Simulation summary

r²SCAN gives IrInSn (F-43m) a tin 5s occupation number per atom of 1.3, an occupied Sn 5s band center relative to the Fermi level of -7.92 eV, a tin 5p occupation number per atom of 2.5 and an occupied Sn 5p band center relative to the Fermi level of -3.77 eV.
r²SCAN+SOC predicts that wurtz-stannite AgCd2GaS4 has a spin-splitting energy ΔE (VB) of 3 meV and a spin-orbit-induced spin splitting in the conduction band of 0.00 meV.
r²SCAN+U predicts that MnBPO4(OH)2 (P3221) has a bulk elastic modulus of 89 GPa.
r²SCAN+U gives La4Ti5Si4O22 (C2/m) an average Bader charge of La of 2.23 e, an average Bader charge of Ti of 2.14 e, an average Bader charge of Si of 3.33 e and an average Bader charge of O of -1.50 e.
r²SCAN+rVV10 predicts that Ba3Sc2Bi4 (C2/m) has a bulk elastic modulus of 28 GPa.
r²SCAN+U gives BaAg2MnV2O8 (P-3) (remark: the magnetic order is undecided) a largest local moment of 4.18 Bohr magnetons, a μ0M of 0.30 T and an E(lowest non-FM order) − E(FM) of 0.0 meV per magnetic atom.
HSE06+BSE predicts that o-HfO2 (Pca21) has a binding energy of the lowest Q = 0 exciton of 0.583 eV, a spectral position of the lowest-energy bright exciton of 5.676 eV and a refractive index n at 589 nm with electron-hole interaction of 2.254. Experimentally, HfO2 (phase not stated) has a refractive index of 2.122 (at 589 nm).
r²SCAN predicts that CeOS (P4/nmm) has a sulfur 3p occupation number per atom of 4.5 and an occupied S 3p band centre relative to the VBM of -1.96 eV.